According to r2SCAN, quasi-harmonic to first order, at constant pressure, with the electrons' part, if any, SrSmAl3O7 (Cmm2) has a CP (r²SCAN, T = 300 K) of 215 J/(mol K).
According to r²SCAN, Li4BaAg2 (P4_2/mnm) has an E_above_hull of 8 meV atom⁻¹, a cohesion energy of 2.15 eV/atom, a N(EF) of 0.56 per eV per atom, a band value of the electronic specific heat coefficient of 9.31 mJ/(mol K²) and a crystal density of 3.85 g cm⁻³.
At the r²SCAN level, TaFe4Ir (F-43m) shows an E_above_hull of 63 meV atom⁻¹, a cohesion energy of 5.78 eV/atom, a N(EF) of 1.06 per eV per atom, a band value of the electronic specific heat coefficient of 15.00 mJ/(mol K²), a crystal density of 12.8 g cm⁻³ and a formation energy E_f calculated with spin–orbit coupling (SOC) of -0.161 eV/atom.
At the PBEsol+DMFT level, Zr2MoSi6 (C222) shows a γ of 5.616 mJ/(mol K²).
At the r²SCAN level, Mg2Pd2Au7 (Immm) shows an E_above_hull of 76 meV atom⁻¹, a cohesion energy of 3.55 eV/atom, a N(EF) of 0.25 per eV per atom, a band value of the electronic specific heat coefficient of 6.4 mJ/(mol K²), a crystal density of 14 g cm⁻³ and a formation energy E_f calculated with spin–orbit coupling (SOC) of -0.315 eV/atom.
In the lab, V2AlC (MAX phase, P63/mmc) shows a Sommerfeld coefficient of 9.08 mJ/(mol K²) (low-temperature heat capacity). According to PBEsol+DMFT, vanadium aluminum carbide (V2AlC) (R-3m) has a γ of 10.384 mJ/(mol K²).
According to PBEsol+DMFT, HfV2MoN2 (Imm2) has a γ of 10.512 mJ/(mol K²).
At the r²SCAN level, ScZrIn2 (Cmmm) shows an E_above_hull of 10 meV atom⁻¹, a cohesion energy of 4.11 eV/atom, a N(EF) of 0.50 per eV per atom, a band value of the electronic specific heat coefficient of 4.68 mJ/(mol K²) and a crystal density of 6.87 g cm⁻³.
At the PBEsol+DMFT at 600 K with a fixed double counting level, Sc12Ti3Fe5Ni3Be (R3m) (double counting: fixed, bands: pbesol, kelvin: 600) shows a percentage of magnetic-ion-derived states at the poorer edge of the DMFT gap Eg, reported as 0 if Eg is zero or set by a wide band of 0.00 % and an electronic heat capacity coefficient by DMFT of 79 mJ/(mol K²).
At the r²SCAN level, La2CuZn4Si3 (P-4m2) shows an E_above_hull of 57 meV atom⁻¹, a cohesion energy of 3.64 eV/atom, a N(EF) of 0.20 per eV per atom, a band value of the electronic specific heat coefficient of 4.6 mJ/(mol K²) and a crystal density of 6.23 g cm⁻³.
At the r2SCAN+U, harmonic, at constant volume level, CaAgVO4 (Pnma) shows a vibrational heat capacity Cv at 298 K from r2SCAN+U harmonic phonons of 137.2 J/(mol K).
At the r²SCAN level, BaMg2Au3 (Cmcm) shows an E_above_hull of 23 meV atom⁻¹, a cohesion energy of 3.29 eV/atom, a N(EF) of 0.43 per eV per atom, a band value of the electronic specific heat coefficient of 6.00 mJ/(mol K²), a crystal density of 8.94 g cm⁻³ and a formation energy E_f calculated with spin–orbit coupling (SOC) of -0.669 eV/atom.
According to r²SCAN, Sc5SiS4 (I4/m) has a 50 K vibrational entropy of 11 J/(mol K), a 100 K vibrational entropy of 59 J/(mol K), a 200 K vibrational entropy of 169 J/(mol K), a 298 K vibrational entropy of 254 J/(mol K), a 600 K vibrational entropy of 418 J/(mol K) and a 1000 K vibrational entropy of 543 J/(mol K).
At the r²SCAN level, SrPd5Sb3 (Cmcm) shows an E_above_hull of 17 meV atom⁻¹, a cohesion energy of 3.97 eV/atom, a N(EF) of 0.40 per eV per atom, a band value of the electronic specific heat coefficient of 8.46 mJ/(mol K²), a crystal density of 8.55 g cm⁻³ and a formation energy E_f calculated with spin–orbit coupling (SOC) of -0.638 eV/atom.
At the r²SCAN level, NbVP (P-62m) shows an E_above_hull of 32 meV atom⁻¹, a cohesion energy of 5.79 eV/atom, a N(EF) of 0.38 per eV per atom, a band value of the electronic specific heat coefficient of 2.70 mJ/(mol K²) and a crystal density of 6.97 g cm⁻³.
According to r2SCAN+U, Ba3FeRu2O9 (P6_3mc) has an E_above_hull of 7 meV atom⁻¹, a N(EF) of 0.17 per eV per atom, a band value of the electronic specific heat coefficient of 5.9 mJ/(mol K²) and a crystal density of 6.73 g cm⁻³.
According to r²SCAN, VCu5Al2 (P4/mmm) has an E_above_hull of 65 meV atom⁻¹, a cohesion energy of 4.06 eV/atom, a N(EF) of 0.20 per eV per atom, a band value of the electronic specific heat coefficient of 3.84 mJ/(mol K²) and a crystal density of 6.95 g cm⁻³.
According to r²SCAN, NiPt6Zn5 (Immm) has an E_above_hull of 6 meV atom⁻¹, a cohesion energy of 4.38 eV/atom, a N(EF) of 0.33 per eV per atom, a band value of the electronic specific heat coefficient of 9.4 mJ/(mol K²), a crystal density of 15.39 g cm⁻³ and a formation energy E_f calculated with spin–orbit coupling (SOC) of -0.513 eV/atom.
According to r²SCAN, ordered Na0.5Li1.5PaS3 (C2/m) has a cohesion energy of 4.71 eV/atom, a N(EF) of 0.18 per eV per atom, a band value of the electronic specific heat coefficient of 2.58 mJ/(mol K²), a crystal density of 4.66 g cm⁻³ and a formation energy E_f calculated with spin–orbit coupling (SOC) of -1.694 eV/atom.
According to r²SCAN, Ba6PdPt2Au (R3) has an E_above_hull of 51 meV atom⁻¹, a cohesion energy of 3.77 eV/atom, a N(EF) of 0.65 per eV per atom, a band value of the electronic specific heat coefficient of 15.3 mJ/(mol K²), a crystal density of 6.23 g cm⁻³ and a formation energy E_f calculated with spin–orbit coupling (SOC) of -0.624 eV/atom.
At the r²SCAN level, LiSiB6 (Cmce) shows a heat capacity at constant volume (50 K) of 3.2 J/(mol K), a heat capacity at constant volume (100 K) of 17.6 J/(mol K), a heat capacity at constant volume (200 K) of 63.2 J/(mol K), a heat capacity at constant volume (298 K) of 104.8 J/(mol K), a heat capacity at constant volume (600 K) of 164.8 J/(mol K) and a heat capacity at constant volume (1000 K) of 185.6 J/(mol K).
According to r2SCAN, harmonic, at constant volume, FeIr (Pm-3m) has a molar heat capacity at constant volume at 298 K (harmonic, r²SCAN) of 46.6 J/(mol K).
According to r²SCAN, Ba3Pd7Al2 (R-3m) has an E_above_hull of 10 meV atom⁻¹, a cohesion energy of 4.22 eV/atom, a N(EF) of 0.36 per eV per atom, a band value of the electronic specific heat coefficient of 10.1 mJ/(mol K²) and a crystal density of 8.11 g cm⁻³.
According to r²SCAN, Y3Cu4B4C3 (I4/mmm) has an E_above_hull of 47 meV atom⁻¹, a cohesion energy of 5.80 eV/atom, a N(EF) of 0.24 per eV per atom, a band value of the electronic specific heat coefficient of 8.1 mJ/(mol K²) and a crystal density of 5.89 g cm⁻³.